First-principles data

compound; symmetry; functional; remark; result
orthorhombic CrScSi; Pnma; r2SCAN meta-GGA; -; magnetic moment per formula unit 0.00 μB
cubic Ga2La3Pd6; Im-3m; r2SCAN meta-GGA; the magnetic order is undecided; net magnetic moment 0.00 μB per formula unit
TiMn4Mo5; P4/mmm; DFT (PBEsol); another spin order may be lower; magnetic moment 1.31 μB per formula unit
tetragonal Li3S4Ta; P42/nmc; r2SCAN meta-GGA; -; magnetic moment 0.00 μB/formula unit
triclinic Ba5O66SiTa24; P1; r2SCAN meta-GGA; -; total spin moment 0.00 μB per formula unit
tetragonal AgBiNi6; P4/mmm; SOGGA; "doubtful; another spin order may be lower"; magnetic moment 1.19 μB per formula unit
monoclinic Fe2HY; C2/m; r2SCAN meta-GGA; -; total magnetic moment 3.9 μB per formula unit
orthorhombic Al4GaP5; Cmc21; r2SCAN meta-GGA; -; total spin moment per formula unit 0.00 μB
hexagonal CTeY2; P63/mmc; r2SCAN meta-GGA; -; magnetic moment 0.00 μB/formula unit
orthorhombic Na2SeO4 (sodium selenate); Fddd; DFT (PBE); -; net moment 0.00 μB/formula unit
trigonal Cr2C (dichromium carbide); P-31m; r2SCAN meta-GGA; -; total magnetic moment 0.00 μB per formula unit
hexagonal AgSi3Y2; P-6m2; r2SCAN meta-GGA; -; total magnetic moment 0.00 μB per formula unit
triclinic MgP10Si7; P1; r2SCAN meta-GGA; -; total spin moment per formula unit 0.00 μB
Chevrel-phase EuMo6Se8; -; r2SCAN meta-GGA; -; magnetic moment 0.00 μB/formula unit
monoclinic CeNaP2Se6; P21/c; revPBE+D3; -; net moment m per formula unit 1.0 μ_B
orthorhombic InSi2Y6; Immm; r2SCAN meta-GGA; -; total magnetic moment 0.40 μB/formula unit
orthorhombic Br3CsPd; Ibam; r2SCAN+rVV10; -; total magnetic moment 0.00 μB per formula unit
tetragonal CoIrRh2; I-4m2; SCAN; -; net moment per formula unit 2.49 μB
cubic Laves phase CePt2; -; revPBE; -; magnetic moment per formula unit 0.85 μB
monoclinic Cu2SiTe3; Cc; HSE06 hybrid DFT; -; magnetic moment 0.00 μB/formula unit
orthorhombic CN4Ti2; Immm; r2SCAN meta-GGA; -; net moment per formula unit 0.00 μB
tetragonal NiO2Rb3; P42/mnm; r2SCAN meta-GGA; -; net moment m per formula unit 1.00 μ_B
triclinic H4InNaO4; P1; r2SCAN meta-GGA; -; total spin moment 0.00 μB/formula unit
tetragonal Co4O7S; I-4m2; PBE+U; -; net moment 0.00 μB/formula unit